Calculated properties

We ran r²SCAN+U on HgNp(PO4)2 [C2/m] and found that its energy above hull is 0.0 meV/atom and its density is 5.54 g/cm³.
We ran r²SCAN on Na2InSbI3Br3 [P1] and found that its volume is 37.7 Å³/atom.
We ran r²SCAN on RbBe2B2O4(BO3) [Pmn2_1] (remark: signs depend on the cell's orientation) and found that its second-harmonic coefficient (d33) is 0.61 pm/V, its second-harmonic coefficient (d32) is -0.32 pm/V and its second-harmonic coefficient (d31) is -0.09 pm/V.
We ran PBEsol on the beryllium zinc cadmium selenide BeZn2CdSe4 [P-42m] (in the unit cell of BeZn2CdS4) and found that its static permittivity is 9.0.
When intermetallic Ti5TaIn4 [P4/mmm] is calculated with r²SCAN, the states at Fermi level with spin-orbit coupling is 0.61 per eV per atom.
We ran r²SCAN+U on the strontium nickel rhodium oxide Sr4NiRh3O12 [Im-3m] and found that its states at the Fermi level is 0.29 per eV per atom.
When Sn2S3Se [Ima2] (-1% biaxial strain in the (001) plane) is calculated with PBEsol (remark: without LO-TO splitting), the top optical phonon is 308 cm-1.
We ran r²SCAN+rVV10 shifted to the HSE06 gap on ordered Cs0.5K0.5InCl2 [P2/m] and found that its onset of direct absorption at 1 per μm is 3.66 eV, its calculated onset above band gap is 0.51 eV, its onset of direct absorption at 10 per μm is 4.30 eV, its direct absorption at 589 nm is 0.00 per μm and its efficiency of an ideal solar cell 0.5 μm thick by direct absorption is 0.9 %.
We ran PET-OMAD-S (machine-learned potential) on Sc3Sb2Se [Immm] (uniaxial strain ∥ [100]: -3.6%, transverse dimensions constant) (remark: without LO-TO splitting) and found that its top optical phonon is 270 cm-1.
We ran r²SCAN on Al4Co5 [I4/mmm] (on the lattice of Fe4Co5) and found that its elastic Debye temperature is 599.4 K.
When the indium nitride In2N [R-3m] is calculated with r²SCAN, the lowest optical phonon at the zone centre (negative if imaginary) is 36.34 cm⁻¹.
When Pm-3m CsAu(110) on Fd-3m Ge(110) is calculated with r²SCAN+rVV10, the work of separation is 1.04 J/m² and the shortest distance across is 2.52 Å.
We ran r²SCAN on intermetallic ScZr6In [P-6m2] and found that its states at the Fermi level per eV per atom of its element (Sc 3d) is 0.36, its states at the Fermi level per eV per atom of its element (Zr 4d) is 0.48, its states at the Fermi level per eV per atom of its element (In 5s) is 0.016 and its states at the Fermi level per eV per atom of its element (In 5p) is 0.17.
When the actinium sulfide AcS2 [P2_1/c] is calculated with r²SCAN+rVV10, the electron density of states mass is 0.41 m_e, the effective density of conduction states at 300 K is 6.6e+18 per cm³, the distance to the next conduction band is 1.00 eV, the hole mass is 0.64 m_e, the hole density of states mass is 1.9 m_e and the effective density of valence states at 300 K is 6.6e+19 per cm³.
When intermetallic Sc2AgGa3 [Pmm2] (12 GPa) is calculated with PET-OMat-S (machine-learned potential), the lowest optical phonon at the zone centre (negative if imaginary) is 79.39 cm⁻¹.
When the vanadium nickel germanide VNi7Ge2 [I4/mmm] (6 GPa) is calculated with r²SCAN, the density of states within about 0.2 eV of the Fermi level is 0.422 states/eV per atom.
We ran r²SCAN+rVV10 on β-BeO2H2(001)/hexagonal BeO(11-20) and found that its work of separation is 1.53 J/m², its shortest distance across is 1.64 Å and its interface dipole is 0.517 eV.
When potassium uranate (K2UO4) [I4/mmm] is calculated with r²SCAN shifted to the HSE06 gap, the refractive index at 589 nm (across c) is 1.87 and the refractive index at 589 nm (along c) is 1.88.
We ran r²SCAN on TiSnF6 [Fm-3m] and found that its bulk over shear modulus is 3.75, its longitudinal sound speed is 5.02 km/s, its transverse sound speed is 2.22 km/s, its mean sound speed is 2.51 km/s, its Debye temperature is 278 K and its minimum lattice thermal conductivity is 0.73 W/(m K).
We ran r²SCAN on plutonium monoselenide (PuSe) [R-3m] and found that its sizes of spin moments (with spin-orbit coupling, Pu) is 4.86 μB.
We ran r²SCAN on the cesium indium telluride CsInTe2 [I-4m2] and found that its lowest optical phonon at the zone centre (negative if imaginary) is 46.93 cm⁻¹.
We ran r²SCAN on the hafnium gold tin nitride Hf4AuSnN2 [P-6m2] and found that its shear modulus is 89.2 GPa, its Young's modulus is 229 GPa, its Poisson ratio is 0.28, its density is 13.5 g/cm³, its hydrostatic bulk modulus is 176 GPa and its universal anisotropy index is 0.06.
When the bismuth cobalt aluminum oxide Bi2CoAlO6 [R3] is calculated with r²SCAN+U, the largest longitudinal e is 4.98 C/m², the largest longitudinal d is 30.7 pC/N, the largest shear d is 57.0 pC/N, the size of hydrostatic d is 21.0 pC/N, the largest longitudinal g is 56.5 mV m/N and the largest thickness coupling k2 is 24.1 %.
When ordered Zn0.25Hg0.75Te [Amm2] is calculated with Stillinger-Weber (force field) (remark: without LO-TO splitting), the top optical phonon is 263 cm-1.
When Cs4RbNaBi2 [P-6m2] is calculated with r²SCAN+rVV10, the nearest neighbours (Na–Bi) is 3.58 Å, the nearest neighbours (Rb–Bi) is 3.58 Å and the nearest neighbours (Cs–Cs) is 3.98 Å.
We ran r²SCAN on the strontium copper silver germanide Sr2Cu4AgGe3 [P-4m2] and found that its colour CIELAB (L*) is 79, its colour CIELAB (a*) is 1, its colour CIELAB (b*) is 7 and its colour CIELAB (C*) is 7.
We ran PBEsol on KNa3Ag2SbBi [Pm] and found that its mean electron mass is 0.23 m_e.
We ran MACE-MPA-0 (machine-learned potential) on the hafnium chromium nitride Hf2CrN [P6_3/mmc] (remark: not the ground state) and found that its lowest optical phonon at the zone centre (negative if imaginary) is 30.93 cm⁻¹.
We ran r²SCAN+rVV10 on hexagonal AuSn(10-11)/cubic GaN(110), lattice match 2 (remark: this method failed a lab check: work of separation) and found that its work of separation is 1.54 J/m².
We ran HSE06 on ordered Cs0.5Rb0.5YSe2 [P-6m2] and found that its calculated band gap is 2.75 eV.
When intermetallic Ba2Au3Ga4Bi [P-4m2] is calculated with r²SCAN, the width of hyperbolic range is 0.00 eV and the mean interband ε2 from 800 to 2500 nm is 46.
When Ni substituting for Co in Ti3CoZn2 [P4/mmm] (1 in 4) is calculated with MS-PBEl (remark: doubtful: it includes the strain energy of another functional's geometry), the substitution energy is -1.11 eV.